{"compound": "amorphous B56Si44 at 1.993 g/cm³", "method": "r2SCAN+rVV10", "remark": "a learned potential made the glass", "E-modulus [GPa]": 118.618, "average number of nearest neighbors per atom": 4.845, "mean nearest-neighbour bond distance [Å]": 2.024, "ΔE_form [eV/atom]": 0.382, "pressure (p) [GPa]": -5.865}
{"compound": "glassy N₅₂Si₄₈ (2.539 g/cm3)", "method": "r2SCAN+rVV10", "remark": "a learned potential made the glass", "E-modulus [GPa]": 183.357, "mean nearest-neighbour bond distance [Å]": 1.813, "ΔE_form [eV/atom]": -0.859, "pressure (p) [GPa]": -6.007}
{"compound": "rutile niobium(IV) oxide", "method": "r2SCAN", "E-modulus [GPa]": 268}
{"compound": "glassy C₅₁H₃₁Si₁₈ (1.798 g/cm3)", "method": "r2SCAN+rVV10", "remark": "a learned potential made the glass", "E-modulus [GPa]": 90.179, "mean nearest-neighbour bond distance [Å]": 1.742, "ΔE_form [eV/atom]": 0.205, "pressure (p) [GPa]": 0.127}